Calculated properties

OFR2 gives ScAgZnAl [F-43m] a cell volume V of 265.7 Å³ and a number of formula units Z of 4.
r2SCAN gives Zn$_{3}$RuSc$_{2}$ [#194] a unit cell volume of 194.3 Å³, a number of formula units Z of 2 and a volume per atom of 16.19 Å³.
rVV10 gives monoclinic ZnB12O14(OH)10 [P2_1/c] a volume of the conventional unit cell of 847.9 Å³ and a number of atoms in the cell of 94.
LDA gives GaIn$_{4}$N$_{5}$ [#160] a cell volume V (hexagonal axes) of 434.6 Å³, a number of formula units Z of 3 and a volume per atom of 14.49 Å³.
r2SCAN gives BaAs$_{2}$P [#12] a volume of the unit cell of 434.6 Å³ and a number of formula units Z of 4.
r2SCAN+rVV10 gives ZnN$_{6}$ [#14] a cell volume of 373.5 Å³ and a number of atoms in the cell of 28.
r2SCAN gives Fe$_{4}$GdSrC$_{4}$ [#123] a cell volume V of 121.3 Å³, a number of formula units Z of 1 and a volume per atom of 12.13 Å³.
r2SCAN predicts that PbZnPt$_{3}$Sb [#8] has a unit cell volume of 946.8 Å³, a number of formula units Z of 8 and a volume per atom of 19.72 Å³.
PBEsol predicts that VLi$_{2}$NaO$_{4}$ [#121] has a unit cell volume of 181.1 Å³, a number of atoms in the cell of 16 and a volume per atom of 11.32 Å³.
r2SCAN+D4 predicts that As$_{2}$S$_{3}$IBr$_{2}$ [#1] has a unit cell volume (Z = 2) of 477.8 Å³.
r2SCAN gives MoLaSbO$_{6}$ [#113] a unit cell volume (18 atoms) of 284.2 Å³.
r2SCAN predicts that RuSc$_{3}$C$_{4}$ [#71] has a unit cell volume of 184.5 Å³ and a number of formula units Z of 2.
r2SCAN gives KAuHg [Imma] a conventional cell volume (12 atoms) of 315.4 Å³.
PBEsol gives InAuSr [#62] a conventional cell volume (12 atoms) of 306.0 Å³.
LAK gives NbO [#221] a volume of the conventional unit cell of 77.46 Å³, a number of atoms in the cell of 6 and a volume per atom of 12.91 Å³.
r2SCAN gives InRh$_{2}$Y [#225] a volume of the unit cell of 287.4 Å³ and a number of atoms in the cell of 16.
HSE06 predicts that Sc4AsSb3 [Cmmm] has a cell volume of 384.2 Å³ and a number of formula units Z of 2.
HSEsol gives zinc blende InAs [#216] a unit cell volume (Z = 4) of 221.3 Å³.
LDA gives Ga$_{3}$InAs$_{4}$ [#215] a cell volume V of 186.9 Å³ and a number of formula units Z of 1.
r2SCAN gives Al$_{7}$O$_{23}$P$_{5}$ [#1] a unit-cell volume (35 atoms) of 473.9 Å³.
SCAN+rVV10 predicts that RuSi [#166] has a cell volume (hexagonal axes, Z = 3) of 72.77 Å³.
r2SCAN+rVV10 gives Hg$_{2}$SbF$_{5}$ [#1] a cell volume V of 136.6 Å³ and a number of formula units Z of 1.
GFN1-xTB (tight binding) gives CuAgZnBr4 [P1] a unit cell volume (7 atoms) of 207.0 Å³.
PBE+U gives Co$_{3}$BiNa$_{4}$O$_{8}$ [#166] a conventional cell volume (hexagonal axes) of 561.6 Å³, a number of formula units Z of 3 and a volume per atom of 11.70 Å³.
r2SCAN predicts that PuAg$_{2}$LiO$_{4}$ [#10] has a unit cell volume (8 atoms) of 114.9 Å³ and a volume per atom of 14.36 Å³.
LDA gives ScYN$_{2}$ [#12] a unit cell volume of 299.7 Å³ and a number of atoms in the cell of 24.
HSE06+D3 gives CH3Cl [Cmc21] a unit cell volume of 245.0 Å³ and a number of formula units Z of 4.
PET-OMAD-S (machine-learned potential) gives 3C-SiC [F-43m] a cell volume of 82.77 Å³, a number of formula units Z of 4 and a volume per atom of 10.35 Å³.
r2SCAN predicts that Os$_{7}$Re [#187] has a cell volume (Z = 1) of 112.9 Å³ and a volume per atom of 14.11 Å³.
PBE+D3(BJ) gives HfSTe [#156] a volume of the unit cell of 75.39 Å³ and a number of formula units Z of 1.
r2SCAN+rVV10 predicts that Sr$_{8}$NaN$_{4}$I$_{5}$ [#164] has a unit cell volume of 486.5 Å³ and a number of formula units Z of 1.
MACE-MPA-0 (machine-learned potential) gives Ni$_{5}$Co$_{3}$Mn$_{2}$ [#123] a unit cell volume (10 atoms) of 112.5 Å³.